We ran r²SCAN on CrAl7 (Fm-3m, no. 225) and found that its volume of the conventional unit cell is 497.6 Å³ and its number of atoms in the cell is 32.
We ran HSE06 on LaGaAl3 (I4mm) and found that its unit cell volume (Z = 2) is 207.3 Å³ and its volume per atom is 20.73 Å³.
When iron monoxide (P42/mmc, no. 131) is calculated with r²SCAN+U, the cell volume V (4 atoms) is 48.72 Å³ and the volume per atom is 12.18 Å³.
When MgZnSn2As4 (I-4, no. 82) is calculated with r²SCAN, the unit cell volume is 423.3 Å³ and the number of formula units Z is 2.
We ran PET-OMAD-S (machine-learned potential) on Ba3Al2Si2 (Immm) and found that its unit cell volume (14 atoms) is 423.0 Å³.
When sodium bismuth disulfide (Fdd2, no. 43) is calculated with MACE-MPA-0 (machine-learned potential), the unit cell volume (32 atoms) is 785.4 Å³.
We ran LDA on Cd2MgS2Te (Imm2) and found that its cell volume V is 313.1 Å³ and its number of formula units Z is 2.
When Ba3TiS5 (I4/mcm, no. 140) is calculated with r²SCAN+rVV10, the cell volume V (Z = 4) is 983.5 Å³ and the volume per atom is 27.32 Å³.
When AuAlS2 (Ibam, no. 72) is calculated with rev-vdW-DF2, the cell volume is 342.1 Å³, the number of formula units Z is 4 and the volume per atom is 21.38 Å³.
We ran PBEsol on Zn2GaSi (Fm-3m) and found that its cell volume V (Z = 4) is 254.4 Å³ and its volume per atom is 15.90 Å³.
When Sc2InGaO6 (R3) is calculated with PBEsol, the volume of the unit cell (hexagonal axes) is 342.8 Å³ and the number of formula units Z is 3.
We ran r²SCAN+U+rVV10 on Fe9O10 (P-1, no. 2) and found that its volume of the unit cell is 196.3 Å³ and its number of formula units Z is 1.
When ZnAg2SiS4 (Fmm2, no. 42) is calculated with PET-MAD-S 1.6 (machine-learned potential), the unit cell volume (Z = 4) is 664.4 Å³.
When LiBe2F5 (P21, no. 4) is calculated with r²SCAN+rVV10, the cell volume V is 169.8 Å³ and the number of atoms in the cell is 16.
We ran SevenNet-0 (machine-learned potential) on NdCoSi3 (I4mm, no. 107) and found that its unit cell volume is 164.3 Å³, its number of atoms in the cell is 10 and its volume per atom is 16.43 Å³.
We ran PBE on TiZrO4 (R-3m, no. 166) and found that its unit cell volume (hexagonal axes, 18 atoms) is 186.5 Å³.
When YbSbO4 (I41/amd, no. 141) is calculated with r²SCAN, the unit cell volume (24 atoms) is 336.5 Å³.
When tungsten triselenide (Pm-3m, no. 221) is calculated with r²SCAN, the volume of the conventional unit cell (4 atoms) is 118.8 Å³.
We ran PBEsol on Cu8P (I4/mmm, no. 139) and found that its unit-cell volume (Z = 2) is 205.4 Å³.
When LiSrGaAs2 (P2/m) is calculated with r²SCAN, the cell volume is 228.7 Å³ and the number of formula units Z is 2.
When CaLa3Pd8 (R3m) is calculated with r²SCAN, the unit cell volume (hexagonal axes, Z = 3) is 709.2 Å³.
When WNiB2 (Pnma) is calculated with r²SCAN, the unit cell volume (16 atoms) is 145.3 Å³ and the volume per atom is 9.080 Å³.
When SrMg2Ag3 (P6/mmm, no. 191) is calculated with HSE06, the unit cell volume (6 atoms) is 140.6 Å³.
When Hf5ZrGa2O2 (Amm2, no. 38) is calculated with MACE-MPA-0 (machine-learned potential), the unit cell volume (20 atoms) is 328.8 Å³.